Calculated properties

r²SCAN+rVV10 gives the (010) facet of monoclinic Cs2OTe2 [Cc, monoclinic] a VBM depth below vacuum of 4.08 eV.

r²SCAN-L gives a two-dimensional structure of rhombohedral SnMgSi2O6 [R3, rhombohedral] (1-layer) (remark: doubtful) a VBM depth below vacuum of 4.60 eV.

optB86b-vdW gives a (001) film of Na2TiO3 (about 8 Å thick, with Ag for the outermost Na) a VBM depth below vacuum of 6.31 eV.

TASK predicts that a two-dimensional structure of Sb2S2Te (2L, parallel orientation, S eclipsing S) has a VBM depth below vacuum of 5.92 eV.

r2SCAN meta-GGA gives the (110) facet of orthorhombic Ag2ClBr [Fmm2, orthorhombic] (8.1 Å thick layer) a VBM depth below vacuum of 6.21 eV.

DFT (PBEsol) gives the (010) surface of CaMg5Se6 [C2/m] (17.6 Å film) a VBM depth below vacuum of 5.00 eV.

SCAN+rVV10 gives the (11-20) facet of rhombohedral Al2In3N4As [R3m, rhombohedral] (3.5 Å thick layer) a VBM depth below vacuum of 5.67 eV.

r2SCAN meta-GGA predicts that the (10-10) facet of hexagonal CoKCl3 [P63/mmc, hexagonal] (5.9 Å thick layer) has a VBM depth below vacuum of 5.40 eV.

r²SCAN+rVV10 predicts that the (100) facet of orthorhombic La2BaS4 [Pnma, orthorhombic] (outermost layer Ba, subsurface S, from the bulk band edges) has a VBM depth below vacuum of 4.48 eV.

r²SCAN+rVV10 gives the (111) facet of triclinic C22H24CuN4O4 [P-1, triclinic] (outermost layer half a layer of H, subsurface half a layer of H and H, from the bulk band edges) a VBM depth below vacuum of 5.55 eV.

DFT (PBEsol) predicts that the (001) surface of TlMnCl3 [Pnma] (7.2 Å film) has a VBM depth below vacuum of 5.26 eV.

HSE06 hybrid DFT predicts that the (10-10) facet of trigonal magnesium orthosilicate (Mg2SiO4) [P-3m1, trigonal] (outermost layer half a layer of Mg, subsurface 2 O, from the bulk band edges) has a VBM depth below vacuum of 4.36 eV.